Computed values

Formula & Symmetry & Theory & Remark & Result \\
\hline
PdAs$_2$S$_4$ & P2$_1$/c & PET-MAD, harmonic, at constant volume, on a structure that the potential relaxed and DFT didn't & - & MLIP harmonic C$_V$(298 K) 157.5 J/(mol K) \\
74.2SiO$_2$–25.8B$_2$O$_3$ glass (mol%) & - & r2SCAN+rVV10 & a learned potential made the glass; the cells have voids & vibrational entropy at 300 K 1.67 k_B per atom; E$_{ZPE}$ 115 meV/atom \\